Simulation summary

| Compound | Space group | Case | Method | Remark | Result |
|---|---|---|---|---|---|
| Ga₂Li₃ | R-3m, No. 166 | +1.8% shear strain between [0001] and [11-20] | DFT-PBEsol | - | mean distance to the closest neighbouring atom 2.625 Å; shortest bond length from Li to its first coordination sphere 2.617 Å; distance from Li to its farthest first-shell neighbor 3.170 Å |
| InAlN₂(11-20) | R-3m, No. 166 | 9.2 Å film | DFT (LDA) | - | mean distance to the closest neighbouring atom 2.016 Å; slab thickness between the outermost nuclei 7.972 Å; shortest interatomic contact 1.897 Å |
| SnCdO2 | Cm | on the lattice of SnGeO2 | rVV10 | - | mean distance to the closest neighbouring atom 2.230 Å; mean Cd-site bond distance (CN = 2) 2.297 Å |
| CoMn₂O₃(001) | Immm, No. 71 | 13.4 Å film | DFT-PBEsol | - | mean distance to the closest neighbouring atom 2.083 Å; slab thickness between the outermost nuclei 11.83 Å; shortest interatomic contact 2.016 Å |
| NbWS₃Te | P3m1, No. 156 | - | PBE+D3(BJ) | - | mean distance to the closest neighbouring atom 2.493 Å; unit cell dimension a 3.252 Å |
| wurtzite indium(III) nitride | P6₃mc, No. 186 | +3% biaxial strain in the (0001) plane, other dimensions held | DFT-PBEsol | - | mean distance to the closest neighbouring atom 2.194 Å; shortest bond length from N to its first coordination sphere 2.194 Å; distance from N to its farthest first-shell neighbor 2.201 Å |
| Zn3In2 | R-3m | on the lattice of Li3In2 | DFT-PBEsol | - | mean distance to the closest neighbouring atom 2.763 Å; average Zn-site bond length (first coordination sphere) 2.934 Å |
| AgCuCo₂Nb₂ | Pmma, No. 51 | +1.5% shear strain between [100] and [010] | DFT-PBEsol | - | mean distance to the closest neighbouring atom 2.486 Å; shortest bond length from Ag to its first coordination sphere 2.491 Å; distance from Ag to its farthest first-shell neighbor 2.517 Å |
| CoIrSi₄(101) | P4/mmm, No. 123 | 12.8 Å film | DFT-PBE | - | mean distance to the closest neighbouring atom 2.306 Å; slab thickness between the outermost nuclei 10.90 Å; shortest interatomic contact 2.253 Å |
| Al₇CuCo₄Rh₂ | Amm2, No. 38 | +5.4% shear strain between [100] and [010] | DFT-PBEsol | - | mean distance to the closest neighbouring atom 2.436 Å; shortest bond length from Rh to its first coordination sphere 2.438 Å; distance from Rh to its farthest first-shell neighbor 2.956 Å |
| Al₂InP₃ | Imm2, No. 44 | on the lattice of GaAl2P3 | DFT-PBEsol | - | mean distance to the closest neighbouring atom 2.333 Å; mean In-site bond distance (CN = 4) 2.474 Å |
| In | I4/mmm | +1.2% uniaxial strain along [100] | DFT-PBEsol | doubtful: the k-mesh, or the interpolation on it, may be too coarse | mean distance to the closest neighbouring atom 3.276 Å; average lateral strain -0.600 % |
| TaVC₂(11-20) | R-3m, No. 166 | 6.2 Å film | DFT-PBE | - | mean distance to the closest neighbouring atom 2.028 Å; slab thickness between the outermost nuclei 4.621 Å; shortest interatomic contact 1.941 Å |
| MoTa | Pm-3m, No. 221 | on the lattice of WMo | DFT-PBEsol | - | mean distance to the closest neighbouring atom 2.720 Å; mean Ta-site bond distance (CN = 8) 2.720 Å |
| wurtzite gallium(III) nitride | P6₃mc, No. 186 | -3% uniaxial strain along [0001], other dimensions held | DFT-PBEsol | - | mean distance to the closest neighbouring atom 1.924 Å; shortest bond length from N to its first coordination sphere 1.924 Å; distance from N to its farthest first-shell neighbor 1.930 Å |
| yttrium monosulphide (YS) | Fm-3m, No. 225 | on the lattice of YSe | DFT-PBEsol | - | mean distance to the closest neighbouring atom 2.845 Å; mean S-site bond distance (CN = 6) 2.845 Å |
| fluorite calcium difluoride | - | -3% biaxial strain in the (001) plane, other dimensions held | DFT-PBEsol | - | mean distance to the closest neighbouring atom 2.302 Å; shortest bond length from F to its first coordination sphere 2.302 Å; distance from F to its farthest first-shell neighbor 2.302 Å |
| GeSi₂ | P3m1, No. 156 | on the lattice of SnSi2 | DFT-PBEsol | - | mean distance to the closest neighbouring atom 2.501 Å; mean Ge-site bond distance (CN = 4) 2.526 Å |